First-principles data

Within r2SCAN, InPt8Pd2 (C2/m, No. 12) is found to have a reflectivity at 450 nm of 66 %, a reflectivity at 550 nm of 71 %, a reflectivity at 633 nm of 73 % and a reflectivity at 650 nm of 73 %.
YNiZnGe2 (I-4m2) was studied in r2SCAN, where its reflectivity at 450 nm equals 45 %, its reflectivity at 550 nm equals 45 %, its reflectivity at 633 nm equals 49 % and its reflectivity at 650 nm equals 51 %.